First-principles data

Within PBEsol, KLiO₆Ta₂ in R32 is found to have a cell volume (hexagonal axes, 30 atoms) of 360.0 Å³.
Within PET-MAD-S 1.6 (machine-learned potential), alpha-GeTe in R3m is found to have a cell volume (hexagonal axes) of 167.1 Å³ and a number of atoms in the cell of 6.
AlGaPd₂ in P4/mmm was studied in LDA, where its cell volume equals 55.29 Å³ and its number of atoms in the cell equals 4.
Ba₃O₂P₂Se₆ in P3̄m1 was studied in PBEsol, where its cell volume (13 atoms) equals 347.6 Å³ and its volume per atom equals 26.73 Å³.
LaCo in P63/mmc was studied in PBEsol, where its cell volume (Z = 2) equals 85.95 Å³.
Within r²SCAN+rVV10, GeSe in Cmcm is found to have a cell volume of 209.9 Å³ and a number of atoms in the cell of 8.
Within PBEsol, O₁₅Pb₅Ti₂Zr₃ in Cm is found to have a cell volume (50 atoms) of 680.7 Å³.
Si₅Sn₃ in P4̄3m was studied in PBE, where its cell volume equals 206.6 Å³ and its number of formula units Z equals 1.
Within r²SCAN+U+rVV10, α-CrHO₂ in R3m is found to have a cell volume (hexagonal axes) of 103.2 Å³, a number of atoms in the cell of 12 and a volume per atom of 8.600 Å³.
Mn₂MoO₆ in C2/c was studied in r²SCAN+U, where its cell volume equals 441.0 Å³ and its number of formula units Z equals 4.
Within PBE+D3(BJ), AlAuO₂ in P3m1 is found to have a cell volume (Z = 1) of 50.97 Å³ and a volume per atom of 12.74 Å³.
B4 MgSe was studied in PBEsol, where its cell volume equals 104.6 Å³ and its number of atoms in the cell equals 4.
Within r2SCAN, cubic BaO₃Ti is found to have a cell volume (Z = 1) of 63.88 Å³.
Within r2SCAN, NbPd₂Pt₄ in C2/m is found to have a cell volume of 214.9 Å³ and a number of formula units Z of 2.
Sm3SiS6Cl in P21 was studied in r2SCAN, where its cell volume (22 atoms) equals 495.4 Å³.
Within PBEsol, BiKO₆Ti₂ in Pmm2 is found to have a cell volume (Z = 1) of 128.1 Å³.
Within HSE06+D3, Se₂Sn in P2₁/c is found to have a cell volume (12 atoms) of 395.0 Å³ and a volume per atom of 32.92 Å³.
Ag₂MgS₄Ti in I4̄ was studied in PET-OMat-S+D3(BJ) (machine-learned potential), where its cell volume (16 atoms) equals 353.8 Å³.
Within rev-vdW-DF2, AcOI in P4/nmm is found to have a cell volume of 166.5 Å³ and a number of formula units Z of 2.
Within r2SCAN, Te₂Ti₆V in P6̄2m is found to have a cell volume (9 atoms) of 161.9 Å³ and a volume per atom of 17.99 Å³.
Within PET-MAD-S 1.6 (machine-learned potential), Nb4TaC4N in Amm2 is found to have a cell volume (Z = 2) of 229.8 Å³.
Within PET-OMAD-S (machine-learned potential), YAlPAs in R3m is found to have a cell volume (hexagonal axes) of 318.3 Å³ and a number of atoms in the cell of 12.
Nb₂Pd₃Ta in P4/mmm was studied in MACE-MPA-0 (machine-learned potential), where its cell volume equals 98.07 Å³ and its number of atoms in the cell equals 6.
rock-salt CV was studied in SevenNet-0 (machine-learned potential), where its cell volume equals 71.73 Å³ and its number of formula units Z equals 4.